Calculated properties

[DFT-r2SCAN] AuBe [P213]: volume of the conventional unit cell (8 atoms) = 103.0 Å³
[r2SCAN+rVV10] Y4GeBi2 [I-42d]: volume of the conventional unit cell (Z = 4) = 775.9 Å³
[DFT-PBE] In₂PSb [P3m1]: volume of the conventional unit cell = 123.9 Å³, number of formula units Z = 1, volume per atom = 30.99 Å³
[DFT-r2SCAN] PdMnO₂ [R3̄m]: volume of the conventional unit cell (hexagonal axes, 12 atoms) = 139.1 Å³
[DFT-r2SCAN] La₄ZnTe₃ [Cmmm]: volume of the conventional unit cell (Z = 2) = 537.6 Å³, volume per atom = 33.60 Å³
[DFT-PBE] ZrGeO₄ [Pmmm]: volume of the conventional unit cell (12 atoms) = 139.4 Å³, volume per atom = 11.61 Å³
[PET-OMAD-S (machine-learned potential)] Pb₂CN₂Cl₂ [C2/m]: volume of the conventional unit cell = 293.1 Å³, number of atoms in the cell = 14
[DFT-PBEsol] BaSrCaLaTe4 [P2/m]: volume of the conventional unit cell = 278.8 Å³, number of formula units Z = 1
[DFT-r2SCAN] CdN₆ [C2]: volume of the conventional unit cell = 400.9 Å³, number of formula units Z = 4, volume per atom = 14.32 Å³
[r2SCAN+U] NiIn2GeO6 [R3]: volume of the conventional unit cell (hexagonal axes, Z = 3) = 333.6 Å³
[PBEsol0] BeSiAs₂ [Pmn2₁]: volume of the conventional unit cell (Z = 2) = 148.1 Å³
[vdW-DF2] YNpH₄ [P4/mmm]: volume of the conventional unit cell (6 atoms) = 76.67 Å³
[r2SCAN+rVV10] NaTlCa2I6 [R3]: volume of the conventional unit cell (hexagonal axes, Z = 3) = 1220 Å³
[DFT-r2SCAN] Eu₂H₃Br [P3̄m1]: volume of the conventional unit cell (Z = 1) = 101.1 Å³
[DFT-PBEsol] FeCo₃ [P3̄m1]: volume of the conventional unit cell = 81.57 Å³, number of atoms in the cell = 8, volume per atom = 10.20 Å³
[DFT-PBE] TiMo₃N₄ [P6̄m2]: volume of the conventional unit cell = 80.11 Å³, number of atoms in the cell = 8